DFT results

Formula  Space group  Case  Theory  Result
ordered Hf0.5Zr0.5O2  Pc, No. 7  nearest-neighbor F_O–Sc_Hf pair, atomically ordered alloy  r²SCAN  relative energy of the most stable configuration found at 3.55 Å separation (q = 0, closest pair set to zero) 0.30 eV; relative energy of the most stable configuration found at 3.74 Å separation (q = 0, closest pair set to zero) 0.32 eV; relative energy of the most stable configuration found at 4.45 Å separation (q = 0, closest pair set to zero) 0.30 eV; relative energy of the most stable configuration found at 4.74 Å separation (q = 0, closest pair set to zero) 0.33 eV; relative energy of the most stable configuration found at 4.77 Å separation (q = 0, closest pair set to zero) 0.33 eV; relative energy of the most stable configuration found at 4.81 Å separation (q = 0, closest pair set to zero) 0.31 eV
rutile SnO2  P42/mnm  Sb on Sn's site next to Sb on Sn's site  r²SCAN  relative energy of the most stable configuration found at 4.76 Å separation (q = +2, closest pair set to zero) -0.12 eV
hexagonal GaN  -  nearest-neighbor Sn_Ga–Sn_Ga pair  r²SCAN  relative energy of the most stable configuration found at 4.5 Å separation (q = +2, closest pair set to zero) -0.19 eV
diamond cubic Si  Fd-3m  C on Si's site next to Sb on Si's site  r²SCAN  relative energy of the most stable configuration found at 3.85 Å separation (q = +1, closest pair set to zero) -0.17 eV; relative energy of the most stable configuration found at 4.52 Å separation (q = +1, closest pair set to zero) -0.09 eV; relative energy of the most stable configuration found at 5.45 Å separation (q = +1, closest pair set to zero) -0.12 eV
CuAu-I ordered In0.5Ga0.5As  P-4m2, No. 115  nearest-neighbor Si_In–Sn_In pair, atomically ordered alloy  r²SCAN  relative energy of the most stable configuration found at 5.87 Å separation (q = +2, closest pair set to zero) -0.08 eV; relative energy of the most stable configuration found at 5.92 Å separation (q = +2, closest pair set to zero) -0.07 eV
beta-Ga2O3  C2/m, No. 12  nearest-neighbor Ge_Ga–Zn_Ga pair  r²SCAN  relative energy of the most stable configuration found at 4.34 Å separation (q = 0, closest pair set to zero) 0.25 eV
2H-WS2  P63/mmc  O on S's site next to O on S's site  r²SCAN  relative energy of the most stable configuration found at 4.44 Å separation (q = 0, closest pair set to zero) 0.23 eV; relative energy of the most stable configuration found at 4.74 Å separation (q = 0, closest pair set to zero) 0.20 eV